{"formula": "Ni3In", "sg": "P63/mmc", "case": "Cd substituting for In, 1 in 6", "xc": "r²SCAN", "DOS within ~0.4 eV of EF [states/eV per atom]": 0.841, "degree of spin polarisation around EF [%]": -46.97, "max. atomic spin moment ms [μB]": 0.357}
{"formula": "tetragonal Mg14ScY", "sg": "P4/mmm, no. 123", "xc": "r²SCAN", "crystallographic density Dx [g/cc]": 2.12, "E_compound − E_competing phases [meV/atom]": 16, "E_coh [eV per atom]": 2.02, "electronic density of states at the Fermi level N(EF) [per eV per atom]": 0.53}